Simulation summary

Task: estimate the r2SCAN+rVV10 result for Ba2Ag3InBi4 (P-4m2).
Answer: bare conduction-electron plasma energy E_p 4.14 eV, smallest principal Drude plasma energy ħω_p 0.48 eV, lowest plasmon energy 10.56 eV, α_s (opaque sample) 47 %, T_lum (film thickness 10 nm) 26 % and spectral width of the hyperbolic regime 0.24 eV

Q: What does r2SCAN give for CaCuAg (P21/c)?
A: The C46 is 2.5 GPa.

Q: What does r2SCAN give for SrCaB5O9Cl·H2O (P1) (remark: signs depend on the cell's orientation)?
A: The electronic contribution to the Pockels coefficient r42 is 0.21 pm/V, the electronic contribution to the Pockels coefficient r12 is 0.17 pm/V, the electronic contribution to the Pockels coefficient r62 is 0.25 pm/V, the electronic contribution to the Pockels coefficient r51 is 0.37 pm/V, the electronic contribution to the Pockels coefficient r32 is 0.07 pm/V and the electronic contribution to the Pockels coefficient r13 is 0.36 pm/V.

Task: estimate the r2SCAN result for Ba2PuO3N (Immm).
Answer: magnitude of the N quadrupole coupling constant 1.20 MHz and highest ν_NQR(N) 1.09 MHz

Task: estimate the LDA result for Zr4Ti2O3 (C2/m).
Answer: electronic density of states near the Fermi level (within about 0.4 eV) 0.445 states/eV per atom and maximum zone-centre vibrational frequency of the computational cell 478.0 1/cm

Q: What does HISS give for Cu6In2N (Fm-3m) (remark: without LO-TO splitting)?
A: The maximum zone-center phonon frequency (no LO-TO splitting) is 422 1/cm.

Q: What does r2SCAN+U shifted to the HSE06 gap give for Zn3MnFe8O16 (P-4m2)?
A: The refractive index for 589 nm light polarised normal to the c axis is 2.35 and the index of refraction for c-polarized light (589 nm) is 2.37.

Q: What does r2SCAN+U+rVV10 give for RbNaFe2Br8 (C2/m)?
A: The separation of the two highest valence bands in the VBM spin channel is 0.03 eV.

Task: estimate the r2SCAN result for Pd in dilute solid solution in Ti2WRh9 (R3m).
Answer: palladium heat of solution -0.12 eV, E_sol(Pd) at the solubility limit 0.20 eV and misfit volume of Pd 1.0 Å³

Task: estimate the r2SCAN+U and HSE06 result for Tl2Nb6VCl18 (R-3).
Answer: highest LO frequency of the IR-active modes 350 1/cm

Task: estimate the r2SCAN result for CsSr2PaO5 (Immm).
Answer: formation energy per atom -3.18 eV per atom

Task: estimate the r2SCAN+rVV10 result for C20H12Cd3N14S6 (P-1).
Answer: cadmium 4d occupation number per atom 10, Cd 4d-band center vs. VBM (occupied states) -6.98 eV, carbon 2p occupation number per atom 2.4, C 2p-band center vs. VBM (occupied states) -4.88 eV, nitrogen 2p occupation number per atom 3.4 and N 2p-band center vs. VBM (occupied states) -4.03 eV

Task: estimate the r2SCAN+rVV10 result for a-Si0.66B0.34OxNy (N/(N+O) = 0.39) (remark: a learned potential made the glass; the cells have voids).
Answer: c_v (harmonic, 500 K) 1.04 J/(g K) and c_v (harmonic, 600 K) 1.12 J/(g K)

Task: estimate the r2SCAN+rVV10 result for Na2UNp2Se6 (C2/m).
Answer: electron density-of-states effective mass 2.3 m_0, N_c at 300 K 8.8e+19 per cm³, energy separation to the next conduction band of the same spin 0.29 eV, energy of the opposite-spin conduction band minimum above the CBM 1.12 eV, effective mass of holes 1.0 m_0 and valence-band density-of-states effective mass 1.1 m_0

Q: What does HSE06 give for Li2USnCl8 (P-1)?
A: The calculated bandgap energy is 2.72 eV.

Task: estimate the r2SCAN+rVV10 result for LaI3 (Cmcm).
Answer: high-frequency edge of the phonon DOS 161 1/cm, highest zone-centre LO frequency 160 1/cm, phonon band centre 85 1/cm, Θ_D from the first moment of the phonon DOS 164 K, largest phonon DOS gap 0 1/cm and vibrational energy at 0 K 15.9 meV/atom

Task: estimate the r2SCAN+D3(BJ) result for PdPt2TeS5 (Cm).
Answer: maximum zone-centre vibrational frequency of the computational cell 355.9 1/cm and energy of mixing ΔE_mix (reference states: Pt3TeS5 and Pd3TeS5, both in space group Cm) -6.152 meV/atom

Task: estimate the r2SCAN result for Fr2NaMnH6 (P-3m1).
Answer: Bader volume averaged over Fr sites 46.7 Å³, Bader volume averaged over Na sites 10.2 Å³, Bader volume averaged over Mn sites 11.3 Å³ and Bader volume averaged over H sites 13.2 Å³

Q: What does r2SCAN+rVV10 with HSE06 band edges give for Se vacancy in Cu2Al2Te3Se (C2) (in the growth that favours it most)?
A: The formation energy in the +2 charge state with the Fermi level at the valence band maximum is 2.52 eV, the formation energy in the +1 charge state with the Fermi level at the valence band maximum is 3.32 eV, the formation energy in the 0 charge state with the Fermi level at the valence band maximum is 2.38 eV, the formation energy in the -1 charge state with the Fermi level at the valence band maximum is 3.67 eV, the formation energy in the -2 charge state with the Fermi level at the valence band maximum is 5.34 eV and the formation energy in the -3 charge state with the Fermi level at the valence band maximum is 7.82 eV.

Q: What does r2SCAN with HSE06 band edges give for YRh5 deposited on CdSe(000-1) (remark: this method failed its lab check)?
A: The Schottky barrier Φ_p is 1.32 eV.

Task: estimate the r2SCAN result for MgCo3Ru3P4 (P-6m2).
Answer: maximum spin moment within an atomic sphere 0.63 μB

Q: What does HSE06 give for LaAuO2 (R-3m) (+1% biaxial strain in the (0001) plane)?
A: The softest optical mode frequency at q = 0 (negative if unstable) is 82.80 1/cm.

Q: What does r2SCAN give for Pt2HfSi (Cmcm)?
A: The ε_2^inter(3 eV) is 17 and the ε_2^inter(5 eV) is 11.

Q: What does r2SCAN+rVV10 give for the (100) face of CuSe2O5 (C2/c) (terminated by Se over 2 O)?
A: The local moment on the copper atoms nearest the surface is 0.64 μB.